DFT results

compound; space group; case; theory; remark; result
orthorhombic Cs2KNpO5; Immm; -; r2SCAN+SOC; -; "valence-band spin splitting 0.00 meV; valence-band spin-splitting coefficient α 0.00 eV Å; energy separation of the spin-split conduction bands 0.00 meV; coefficient α of the linear-in-k spin splitting in the conduction band 0.00 eV Å"
monoclinic Br2Cs2I4Ta; C2/m; -; r2SCAN+rVV10; -; occupied Br 4p band center relative to the valence band maximum -3.69 eV
Sc2ZrCu; P4/mmm; -; DFT (r2SCAN); -; "Sc-3d N(EF) per eV per Sc atom 0.82; Zr-4d N(EF) per eV per Zr atom 1.22; Cu-3d N(EF) per eV per Cu atom 0.072"
Cr3Ru4Zn; R-3m; -; DFT (PBEsol); without LO-TO splitting; ω_max(Γ) 253 cm^-1
K2PdS8O26; P-1; -; DFT (r2SCAN); -; "zz component of the K electric-field-gradient tensor in its principal axis system 1.02 ×10²¹ V/m²; ηQ(K) 0.51; unsigned quadrupole coupling constant (QCC) of K 1.49 MHz; K NQR frequency ν_NQR (highest line) 0.774 MHz"
C-type indium metaphosphate; Cc; -; DFT (r2SCAN); -; B 49.9 GPa
trigonal Ba3O9Ru2Sr; P-3m1; -; r2SCAN+SOC; -; "magnetocrystalline anisotropy K 0.40 MJ/m³; E_MCA 0.27 meV per magnetic atom"
monoclinic Na3P3O6N3H3·H2O; C2; -; DFT (r2SCAN); -; "spontaneous polarization 5.6 μC/cm²; barrier height for polarisation switching, upper bound 5.6 meV per atom; upper bound on the polar well depth 5.6 meV per atom; upper limit on the intrinsic ferroelectric switching field Esw 23.4 MV/cm; energy of the nonpolar reference structure relative to the polar phase 5.6 meV per atom"
orthorhombic CuMgY; Pnma; -; DFT (r2SCAN); -; "nearest-neighbour Mg–Cu distance 2.83 Å; nearest-neighbour Y–Cu distance 2.88 Å"
orthorhombic CdK2Sb2Sr; Pmc2_1; -; HSE06+SOC; -; "undoped Seebeck coefficient at 600 K -361 μV K⁻¹; undoped Seebeck coefficient at 900 K -262 μV K⁻¹"
monoclinic Ag3Br6Li2Tl; C2/m; -; DFT (r2SCAN); -; non-SOC r2SCAN band gap 2.60 eV
tetragonal AlScZr; I4mm; -; DFT (r2SCAN); -; "real part of the relative permittivity at 633 nm -1.7; absorptive part ε2 of the complex permittivity for 633 nm light 19"
orthorhombic CdO4Pu; Cmmm; (010) surface plane; DFT (r2SCAN); -; surface ionisation energy 6.3 eV
R3m MoS2(0001) grown on I-42d ZnSnAs2(110); -; -; r2SCAN+rVV10 with HSE06 band edges; -; "valence band lineup (film measured from the substrate) -0.50 eV; conduction band lineup (film measured from the substrate) 0.27 eV"
orthorhombic Ca3IrSi3; Cmcm; -; DFT (r2SCAN); -; "elastic stiffness C11 169 GPa; elastic stiffness C12 44.6 GPa; elastic stiffness C13 55.1 GPa; elastic stiffness C22 134 GPa; elastic stiffness C23 39.6 GPa; elastic stiffness C33 139 GPa"
trigonal Au2CrO2; P-3m1; (0001) in-plane biaxial strain of +0.5%; AM05; doubtful; mean density of states in a window of roughly ±0.2 eV centred on EF 0.488 states/eV per atom